Computed values

formula	space group	case	method	remark	result
intermetallic Pd₆Pt₃Zn	P2₁/m, no. 11	-	r2SCAN	-	Pd 4d PDOS per atom integrated over occupied states 9.3; DOS-weighted average of E − EF over occupied Pd 4d states -2.69 eV; Pt 5d PDOS per atom integrated over occupied states 9.0; DOS-weighted average of E − EF over occupied Pt 5d states -3.02 eV; Zn 3d PDOS per atom integrated over occupied states 10; DOS-weighted average of E − EF over occupied Zn 3d states -7.01 eV
B₄BiGa₃O₁₂	R32, no. 155	-	GW (G0W0 from r²SCAN)	-	calculated energy band gap 6.3 eV
CrB-type CoTh	-	-	PBEsol + spin-orbit coupling	-	ρ (I ∥ a) at room temperature 15 uOhm cm; ρb(300 K) 33 uOhm cm; resistivity ρc at room temperature 15 uOhm cm
amorphous Si–B–Ca–Y–O (15.6 at.% Si, 11 at.% B, 6.1 at.% Ca, 5.3 at.% Y and 61.9 at.% O)	-	-	r²SCAN+rVV10	a learned potential made the glass; this method failed its lab check; its conductivities tend to be low	kAF (T = 300 K) 0.713 W m-1 K-1; α(300 K) 0.366 mm²/s
intermetallic Fe₄Ni₃	P6/mmm, no. 191	-	r2SCAN	-	electronic DOS at the Fermi energy 0.48 per eV per atom
bismuth magnesium indium oxide BiMgIn₂O₆	R3, no. 146	-	r2SCAN	-	In 5p PDOS per atom integrated over occupied states 0.7; normalized first moment of the occupied In 5p projected density of states about the VBM -4.08 eV; O 2p PDOS per atom integrated over occupied states 5.0; normalized first moment of the occupied O 2p projected density of states about the VBM -3.14 eV
barium cobalt nitride Ba₂CoN₂	I4/mmm, no. 139	-	r2SCAN	-	hydrostatic bulk modulus 61.5 GPa
CdSe/InAs heterojunction on a (110) InAs substrate	-	-	HSE06 + spin-orbit coupling	-	valence band offset (CdSe relative to InAs) -0.801 eV; calculated band gap Eg of CdSe 1.382 eV; calculated band gap Eg of InAs 0.300 eV
strontium copper scandium sulfide SrCuScS₃	Cmcm, no. 63	Dy_Sr, in the growth that favours it most	r²SCAN with HSE06 band edges	-	formation energy (charge +1, Fermi level at VBM) -0.40 eV; formation energy (charge 0, Fermi level at VBM) 1.45 eV
bismuth iron molybdenum oxide Bi₃FeMo₂O₁₂	C2/c, no. 15	-	r²SCAN+U	-	total magnetic moment per atom 0.0 μB/atom
4H-SiC covered by a-Tm₀.₅Zn₀.₅O₀.₉₁N₀.₂₃	-	-	r²SCAN with hybrid band edges	a learned potential made the glass; this method failed a lab check: barrier for electrons; 4f levels left out	conduction band offset (Tm₀.₅Zn₀.₅O₀.₉₁N₀.₂₃ relative to 4H-SiC) -0.886 eV
C₁₄H₁₈Cl₂N₂Pd	P1̄, no. 2	-	r²SCAN+rVV10	-	mean Bader effective charge QB of N -1.26 e; mean Bader effective charge QB of H 0.06 e; mean Bader effective charge QB of Pd 0.74 e; mean Bader effective charge QB of C 0.13 e; mean Bader effective charge QB of Cl -0.58 e
YMgPt2P2	P63/mmc	-	r2SCAN	-	Y 4d partial density of states at the Fermi level per eV per Y atom 0.28; Pt 5d partial density of states at the Fermi level per eV per Pt atom 0.28; P 3p partial density of states at the Fermi level per eV per P atom 0.36
Ca2Pt4AgSn3	P-4m2	-	r2SCAN	-	Vzz(Ca) 1.92 ×10²¹ V/m²; ηQ(Ca) 0.13; Ca quadrupolar coupling magnitude 1.89 MHz; highest pure quadrupole resonance frequency of calcium 0.405 MHz; ηQ(Ag) 0.00
potassium thallium bromide KTl₃Br₄	Pm3̄m, no. 221	-	PET-OMAD-S (machine-learned potential)	-	B0 20 GPa
FO₃TbTi	C2/m, no. 12	-	HSEsol	-	volume per atom 13 Å³/atom
Li3SbS3	Pna21	-	r2SCAN	-	elastic stiffness C44 15.6 GPa; elastic stiffness C55 19.5 GPa; elastic stiffness C66 13.7 GPa
P4/mmm CoPt(001) on R-3c LaCuO3(01-12)	-	-	r²SCAN+rVV10	-	work of separation (WoS) 4.76 J/m²; shortest interatomic distance across the interface 1.82 Å; contact potential difference -1.99 eV
intermetallic Co₄PdPt	Cm, no. 8	-	PBEsol	-	⟨dNN⟩ (Pt site, 12-fold coordination) 2.601 Å
I4/mcm Nb5Ge3(110) on P42/nmc HfO2(100)	-	-	r²SCAN+rVV10	-	shortest interatomic distance across the interface 2.04 Å; interface dipole 0.89 eV
lanthanum manganese boride LaMn₂B₂	I4/mmm, no. 139	-	r2SCAN	-	μ_0M_s 0.71 T; DOS spin polarization at EF -38 %
C₁₈H₂₀N₈O₂Pt	P1̄, no. 2	-	r²SCAN+rVV10	-	Vzz(O) -16.6 ×10²¹ V/m²; ηQ(O) 0.92; O quadrupolar coupling magnitude 10.3 MHz; highest pure quadrupole resonance frequency of oxygen 2.76 MHz
CuF₆Sb	Fm3̄m, no. 225	(100) face, F termination above CuSbF₄	r2SCAN	-	surface energy 0.2 J/m²
Br₄H₄IIn₄N	P4̄, no. 81	-	r²SCAN+rVV10	-	B0 18 GPa